Simulation summary

rhombohedral barium rhodium chloride (BaRhCl6) [R-3m, No. 166] | SevenNet-l3i5 (machine-learned potential) | ΔH_f -1.3 eV/atom